Computed values

* α-aluminum(III) oxide [R-3c, no. 167], N_O–Y_Al pair: HSE06 hybrid DFT binding energy (positive if they attract) (N_O(+1) + Y_Al(0) → N_O–Y_Al(+1)) 0.64 eV, binding energy (positive if they attract) (N_O(0) + Y_Al(0) → N_O–Y_Al(0)) 0.11 eV, binding energy (positive if they attract) (N_O(-1) + Y_Al(0) → N_O–Y_Al(-1)) -0.23 eV
* bixbyite In2O3 [Ia-3], Mg on In's site next to Sn on In's site: PBE0 binding energy (positive if they attract) (Mg_In(0) + Sn_In(+1) → Mg_In–Sn_In(+1)) 0.17 eV, binding energy (positive if they attract) (Mg_In(-1) + Sn_In(+1) → Mg_In–Sn_In(0)) 0.41 eV
* monoclinic ZrO2 [P21/c], Si on Zr's site next to Ta on Zr's site: r2SCAN meta-GGA binding energy (positive if they attract) (Si_Zr(+1) + Ta_Zr(+1) → Si_Zr–Ta_Zr(+2)) 0.19 eV, binding energy (positive if they attract) (Si_Zr(0) + Ta_Zr(+1) → Si_Zr–Ta_Zr(+1)) 0.37 eV, binding energy (positive if they attract) (Si_Zr(-1) + Ta_Zr(0) → Si_Zr–Ta_Zr(-1)) 0.20 eV
* Si2N2O [Cmc21], B on Si's site next to a vacancy of N: r2SCAN meta-GGA (remark: B_Si–v_N(+2) can rearrange into a lower defect; B_Si–v_N can rearrange into a lower defect; v_N can rearrange into a lower defect) binding energy (positive if they attract) (B_Si(+1) + v_N(+1) → B_Si–v_N(+2)) 3.12 eV